{"compound": "Co3NiSi8", "space_group": "Cmmm", "method": "PET-MAD-S 1.6 (machine-learned potential)", "unit cell volume [Å³]": 301.1, "number of formula units Z": 2}
{"compound": "BaPd2Zn2", "space_group": "Fmmm", "method": "PBEsol", "unit cell volume (Z = 4) [Å³]": 402.1}
{"compound": "NiP2O7", "space_group": "#2", "method": "r2SCAN+U", "unit cell volume (Z = 2) [Å³]": 257.2}
{"compound": "InBP2", "space_group": "#156", "method": "PBE+D3", "unit cell volume (4 atoms) [Å³]": 72.00}
{"compound": "WFe2Al", "space_group": "#123", "method": "PBEsol", "unit cell volume [Å³]": 48.37, "number of formula units Z": 1, "volume per atom [Å³]": 12.09}
{"compound": "Ba2CaRhV2F14", "space_group": "#15", "method": "r2SCAN+U", "unit cell volume [Å³]": 1120, "number of formula units Z": 4}
{"compound": "α-bismuth(III) selenide", "method": "r2SCAN+D4", "unit cell volume (hexagonal axes) [Å³]": 438.0, "number of atoms in the cell": 15}
{"compound": "GaNbOCl5", "space_group": "#2", "method": "r2SCAN+D4", "unit cell volume [Å³]": 437.8, "number of atoms in the cell": 16}
{"compound": "LuCo3", "space_group": "R-3m", "method": "optB86b-vdW", "unit cell volume (hexagonal axes) [Å³]": 491.8, "number of atoms in the cell": 36, "volume per atom [Å³]": 13.66}
{"compound": "KMnSe2", "space_group": "I-4m2", "method": "LDA", "unit cell volume [Å³]": 190.3, "number of formula units Z": 2}
{"compound": "HfW2N3", "space_group": "#164", "method": "PBE", "unit cell volume (6 atoms) [Å³]": 64.39}
{"compound": "zinc germanium nitride", "space_group": "#166", "method": "optB88-vdW", "unit cell volume (hexagonal axes, 12 atoms) [Å³]": 120.0, "volume per atom [Å³]": 9.996}
{"compound": "TiCu2Ni3", "space_group": "#44", "method": "r2SCAN+rVV10", "unit cell volume (12 atoms) [Å³]": 140.1}
{"compound": "TiPdGe", "space_group": "#194", "method": "SCAN+rVV10", "unit cell volume (Z = 2) [Å³]": 89.54, "volume per atom [Å³]": 14.92}
{"compound": "chalcopyrite ZnGeAs2", "space_group": "I-42d", "method": "HSE06", "unit cell volume (16 atoms) [Å³]": 363.4, "volume per atom [Å³]": 22.71}
{"compound": "A15 trimolybdenum silicide", "space_group": "#223", "method": "HSE06", "unit cell volume [Å³]": 114.5, "number of atoms in the cell": 8}